Task: estimate the r2SCAN meta-GGA result for AlGaCoFe in #119.
Answer: small-sphere absorption in water over the 400–700 nm range 16 μm²/μm³ and small-sphere absorption in water over the 700–1350 nm range 4.2 μm²/μm³

Q: What does r2SCAN meta-GGA give for Ni2ScTh2 in #127?
A: The small-sphere absorption in water over the 400–700 nm range is 14 μm²/μm³ and the small-sphere absorption in water over the 700–1350 nm range is 3.9 μm²/μm³.

Task: estimate the r2SCAN meta-GGA result for Y3MgAu3In2 in Amm2.
Answer: small-sphere absorption in water over the 400–700 nm range 17 μm²/μm³ and small-sphere absorption in water over the 700–1350 nm range 4.7 μm²/μm³

Q: What does r2SCAN meta-GGA give for SnInNb6 in #38?
A: The small-sphere absorption in water over the 400–700 nm range is 11 μm²/μm³ and the small-sphere absorption in water over the 700–1350 nm range is 3.8 μm²/μm³.

Q: What does r2SCAN meta-GGA give for Tc2ThSi2 in #139?
A: The small-sphere absorption in water over the 400–700 nm range is 14 μm²/μm³ and the small-sphere absorption in water over the 700–1350 nm range is 7.7 μm²/μm³.

Task: estimate the r2SCAN meta-GGA result for Ni2CoMn in #123.
Answer: small-sphere absorption in water over the 400–700 nm range 13 μm²/μm³ and small-sphere absorption in water over the 700–1350 nm range 5.9 μm²/μm³

Task: estimate the r²SCAN+rVV10 result for La4BBrCl4 in #12.
Answer: small-sphere absorption in water over the 400–700 nm range 14 μm²/μm³ and small-sphere absorption in water over the 700–1350 nm range 11 μm²/μm³

Q: What does r2SCAN meta-GGA give for MnFe4Ru in F-43m?
A: The small-sphere absorption in water over the 400–700 nm range is 10 μm²/μm³ and the small-sphere absorption in water over the 700–1350 nm range is 4.0 μm²/μm³.